Computed values

When NiAs-type MnSe (P6<sub>3</sub>/mmc) is calculated with DFT-r2SCAN, the shear modulus of elasticity is 33.2 GPa, the tensile modulus is 86.1 GPa, the Poisson's ratio is 0.29, the density ρ is 5.63 g/cm3, the bulk modulus is 69.8 GPa and the elastic anisotropy (universal index) is 0.12. When MnSe (Fm-3m) is measured, the density is 5.55 g/cm³ (288 K).
We ran DFT-r2SCAN on RhPd<sub>3</sub>Pt<sub>8</sub> (P1) and found that its density of states at the Fermi energy is 1.34 per eV per atom.
We ran DFT-r2SCAN on Ta<sub>2</sub>V<sub>3</sub>Mn (P6<sub>3</sub>/mmc) and found that its imaginary part of the dielectric constant due to interband transitions at 0.5 eV is 47, its imaginary part of the dielectric constant due to interband transitions at 0.75 eV is 43, its imaginary part of the dielectric constant due to interband transitions at 1 eV is 45, its imaginary part of the dielectric constant due to interband transitions at 1.25 eV is 39, its imaginary part of the dielectric constant due to interband transitions at 1.5 eV is 41 and its imaginary part of the dielectric constant due to interband transitions at 2 eV is 36.
When melt-quenched amorphous Si<sub>0.62</sub>Al<sub>0.38</sub>O<sub>0.525</sub>N<sub>0.857</sub> is calculated with r2SCAN+rVV10 (remark: a learned potential made the glass), the average Al Born effective charge Z* is 2.79 e, the average N Born effective charge Z* is -2.32 e, the average O Born effective charge Z* is -2.00 e and the average Si Born effective charge Z* is 3.19 e.
We ran r2SCAN+rVV10 on Ga<sub>2</sub>Sn<sub>2</sub>O<sub>3</sub> (P-3) and found that its average volume per atom is 17.1 A^3/atom.
When Cu<sub>6</sub>AlSn (Pmm2) is calculated with DFT-r2SCAN, the reflectivity at 450 nm is 54 %, the reflectivity at 550 nm is 33 %, the reflectivity at 633 nm is 72 % and the reflectivity at 650 nm is 77 %.
When Li<sub>3</sub>BiZn<sub>2</sub>O<sub>6</sub> (C2/m) is calculated with DFT-r2SCAN, the electron effective mass for density of states calculations is 0.50 m₀, the effective density of states in the conduction band at 300 K is 8.7e+18 cm⁻³, the energy difference between the first and second conduction bands is 4.01 eV, the hole mass is 3.1 m₀, the hole DOS mass m<sub>dh</sub> is 7.3 m₀ and the valence-band effective DOS at 300 K is 4.9e+20 cm⁻³.
We ran r2SCAN+rVV10 on FeOs<sub>2</sub>O<sub>8</sub> (P-3) and found that its density of states at the Fermi energy including spin-orbit interaction is 0.40 per eV per atom and its atomization energy per atom with SOC is 5.08 eV atom⁻¹.
We ran DFT-r2SCAN on CsNH<sub>2</sub>SO<sub>3</sub> (P2<sub>1</sub>/c) and found that its shear modulus of elasticity is 9.0 GPa, its tensile modulus is 23.0 GPa, its Poisson's ratio is 0.27, its density ρ is 3.21 g/cm3, its bulk modulus is 15.7 GPa and its elastic anisotropy (universal index) is 0.60.
We ran DFT-r2SCAN on ScCoRhSi2 (I-4m2) and found that its shear modulus of elasticity is 92.1 GPa, its tensile modulus is 235 GPa, its Poisson's ratio is 0.27, its density ρ is 6.04 g/cm3, its bulk modulus is 173 GPa and its elastic anisotropy (universal index) is 0.19.
We ran r2SCAN+rVV10 on KNb2Cl11 (P-1) and found that its calculated minimum vertical gap between the valence and conduction bands is 2.34 eV.
We ran DFT-r2SCAN on Sr<sub>6</sub>CrN<sub>5</sub> (P6<sub>3</sub>/mcm) and found that its energy above the hull (EAH) is 92 meV per atom, its atomisation energy per atom is 4.00 eV atom⁻¹ and its density ρ is 4.32 g/cm3.